Simulation summary

Within r2SCAN, monoclinic Mn2CoGaN [C2/m] is found to have a unit cell volume of 117.8 Å³ and a number of formula units Z of 2.
Within r2SCAN, tetragonal CuScS2 [P-4m2] is found to have a unit cell volume (4 atoms) of 83.68 Å³ and a volume per atom of 20.92 Å³.
triclinic LaNi4Sb3O12 [P1] was studied in r2SCAN, where its cell volume equals 231.4 Å³ and its number of atoms in the cell equals 20.
Within AM05, cubic TaV3C4 [Pm-3m] is found to have a cell volume V (Z = 1) of 75.17 Å³.
Within r2SCAN, CsCl-type CsAu [Pm-3m] is found to have a unit cell volume (2 atoms) of 78.64 Å³.
Within PET-OMat-S (machine-learned potential), tetragonal In2AlAsSb2 [I-4m2] is found to have a unit cell volume of 384.3 Å³, a number of formula units Z of 2 and a volume per atom of 32.03 Å³.
Within revTPSS, otavite (CdCO3) [R-3c] is found to have a cell volume V (hexagonal axes) of 350.4 Å³ and a number of atoms in the cell of 30.
Within PBEsol, vacancy-ordered double perovskite Cs2SnCl6 [Fm-3m] is found to have a unit cell volume (36 atoms) of 1101 Å³.
tetragonal YBiTe [P4/nmm] was studied in r²SCAN+rVV10, where its unit cell volume (6 atoms) equals 177.2 Å³.
Within r2SCAN, tetragonal Be2Zn3S4Se [I-4m2] is found to have a unit cell volume (20 atoms) of 360.3 Å³ and a volume per atom of 18.01 Å³.
Within PET-OMat-S (machine-learned potential), tetragonal W2IrPtNi2 [P4mm] is found to have a volume of the unit cell of 83.95 Å³ and a number of atoms in the cell of 6.
rhombohedral Na2UTiO6 [R3] was studied in r2SCAN, where its unit cell volume (hexagonal axes, 30 atoms) equals 401.1 Å³ and its volume per atom equals 13.37 Å³.
HfSiO4 [Cmmm] was studied in LDA, where its unit cell volume equals 119.1 Å³ and its number of atoms in the cell equals 12.
monoclinic TaTi3Mo5 [Cm] was studied in PBEsol, where its cell volume (Z = 2) equals 281.9 Å³ and its volume per atom equals 15.66 Å³.
tetragonal MgAg2Sn [P4/mmm] was studied in HISS, where its unit cell volume (Z = 1) equals 78.37 Å³ and its volume per atom equals 19.59 Å³.
Sc2Hf2Cu3Ag [I4mm] was studied in PET-OMat-S (machine-learned potential), where its unit cell volume (16 atoms) equals 286.6 Å³.
Within r2SCAN, monoclinic MgZr4N6 [C2/m] is found to have a volume of the conventional unit cell (Z = 2) of 283.4 Å³ and a volume per atom of 12.88 Å³.
Within PET-OMAD-S (machine-learned potential), VMoGeSi3 [Amm2] is found to have a cell volume V of 159.8 Å³ and a number of atoms in the cell of 12.
CoNiSnSb [P3m1] was studied in r2SCAN, where its unit cell volume (4 atoms) equals 67.12 Å³.
tetragonal Mn3Co4Si [I4/mmm] was studied in HSE06 (remark: doubtful), where its conventional cell volume equals 201.1 Å³, its number of atoms in the cell equals 16 and its volume per atom equals 12.57 Å³.
Co4Ni3Cu [P2/m] was studied in PBEsol, where its volume of the unit cell equals 83.92 Å³ and its number of atoms in the cell equals 8.
Within SevenNet-0 (machine-learned potential), monoclinic ScTaO4 [C2/c] is found to have a volume of the conventional unit cell of 274.5 Å³, a number of formula units Z of 4 and a volume per atom of 11.44 Å³.
Ba2VN3 [Cmce] was studied in r2SCAN, where its conventional cell volume equals 886.1 Å³, its number of atoms in the cell equals 48 and its volume per atom equals 18.46 Å³.
Within r2SCAN, Ge4CuSSe4 [R3m] (remark: doubtful: it relaxed to a cell whose proportions differ from the given one's by over 8%) is found to have a cell volume V (hexagonal axes) of 691.4 Å³ and a number of atoms in the cell of 30.